Calculations on Cu₂Ni₉Y (P4/mbm) with r2SCAN yield a mean atomic volume of 12 A^3/atom. Calculations on Ba₄Zn₃ (I4/mmm) with r2SCAN+rVV10 yield a mean atomic volume of 39 A^3/atom. With r2SCAN, we obtain for Ce₅NaS₈ (I4̄) a mean atomic volume of 23 A^3/atom. With PET-OMat-S+D3(BJ) (machine-learned potential), we obtain for ilmenite-type O₃TiZn (+2.25% strain applied along the [0001] axis) a mean atomic volume of 11 A^3/atom. With PET-OMat-S (machine-learned potential), we obtain for Mo2Al (Cmcm) a mean atomic volume of 16 A^3/atom. Calculations on Pt₂Te (Cmcm) with r2SCAN+rVV10 yield a mean atomic volume of 21 A^3/atom. Calculations on BaGe₃Pd₅ (Cmcm) with r2SCAN yield a mean atomic volume of 19 A^3/atom. Calculations on Ba2YbInSe5 (Cmc21) with r2SCAN+rVV10 yield a mean atomic volume of 29 A^3/atom. Calculations on Br₆Cs₂RbSb (P2₁/c) with r2SCAN+rVV10 yield a mean atomic volume of 40 A^3/atom. Calculations on ordered BaMgAl₀.₂₅Ga₀.₇₅ (I4mm) with PET-OMAD-S (machine-learned potential) yield a mean atomic volume of 30 A^3/atom. Calculations on Mg4GaSn4 (I4/mmm) with r2SCAN yield a mean atomic volume of 23 A^3/atom. Calculations on AlCo₃Ta₂ (Cmmm) with r2SCAN yield a mean atomic volume of 13 A^3/atom. Calculations on Cs₂InSb₂Sr (Ibam) with r2SCAN+rVV10 yield a mean atomic volume of 42 A^3/atom. Calculations on ScInAl2N4 (R-3m) with PBEsol yield a mean atomic volume of 10 A^3/atom. Calculations on CoF₄Sn (P2₁/c) with r2SCAN+U+rVV10 yield a mean atomic volume of 14 A^3/atom. With r2SCAN, we obtain for Au₆Ba₂PdPt (C2/m) a mean atomic volume of 24 A^3/atom. Calculations on Zr2HfS2Se4 (P3m1) (-1.5% biaxial strain in the (0001) plane) with rVV10 yield a mean atomic volume of 24 A^3/atom. Calculations on CNVW₃ (Imm2) with PBEsol yield a mean atomic volume of 12 A^3/atom. With sX-LDA, we obtain for Xe (P6₃/mmc) (P = 3 GPa) a mean atomic volume of 41 A^3/atom. Calculations on Ca₃O₈V₂ (C2/m) with HSE06 yield a mean atomic volume of 13 A^3/atom. Calculations on Cu₂HgSSiTe₃ (Cm) with PBEsol yield a mean atomic volume of 25 A^3/atom. Calculations on BaMnO₇P₂ (P1̄) with r2SCAN+U yield a mean atomic volume of 13 A^3/atom. Calculations on Co₂Si₃V (R3m) (+1% strain applied along the [0001] axis) with r2SCAN yield a mean atomic volume of 13 A^3/atom. Calculations on SrSn4Se5 (Immm) (-2% uniaxial strain along [010]) with HISS yield a mean atomic volume of 28 A^3/atom. With r2SCAN, we obtain for FeGaNi₄Te₂ (R3m) a mean atomic volume of 17 A^3/atom. Calculations on Ba4ZnAu (P4/mmm) with r2SCAN yield a mean atomic volume of 43 A^3/atom. Calculations on ordered TiTa₀.₅Nb₀.₅NiGe₅ (I4/mmm) with SevenNet-l3i5 (machine-learned potential) yield a mean atomic volume of 16 A^3/atom. Calculations on C15 GdRh₂ with optB88-vdW yield a mean atomic volume of 18 A^3/atom. Calculations on Li6Fe5CoAs6 (C222) with r2SCAN yield a mean atomic volume of 16 A^3/atom. Calculations on CaFeOTe (P21/m) (-2% biaxial strain in the (001) plane) with PBEsol yield a mean atomic volume of 19 A^3/atom. With r2SCAN+rVV10, we obtain for C₁₄H₁₄N₄O₂ (P1̄) a mean atomic volume of 9 A^3/atom. Calculations on BaCl₂·H₂O (Pnma) with r2SCAN yield a mean atomic volume of 19 A^3/atom.